Simulation summary

Formula & Space group & System & Theory & ε$_{∞}$ used in AMSET \\
\hline
scheelite-type lead tungstate & - & temperature: 900, bands: hse06, carriers: electrons, doping: 19 & perturbation theory (r2SCAN) & 4.6 \\
zirconium nitride fluoride (ZrNF) & P2$_{1}$/c, monoclinic & - & perturbation theory (r2SCAN) & 5.6 \\
Cd1 Hg1 In4 Se8 & F$\bar{4}$3m, cubic & temperature: 600, bands: hse06, carriers: holes, doping: 19 & perturbation theory (r2SCAN) & 9.5 \\
ZnBeGe2N4 & Pc & temperature: 900, bands: hse06, carriers: electrons, doping: 19 & perturbation theory (r2SCAN) & 5.2 \\
Ag1 In1 Te3 Zn1 & Cm, monoclinic & - & perturbation theory (r2SCAN) & 9.1 \\
TlAgBi2Se4 & R-3m & temperature: 600, bands: hse06, carriers: electrons, doping: 19 & perturbation theory (r2SCAN) & 17.8 \\
Mg1 Sb2 Se2 Te2 & R$\bar{3}$m, rhombohedral & temperature: 600, bands: hse06, carriers: electrons, doping: 19 & perturbation theory (r2SCAN) & 15.7 \\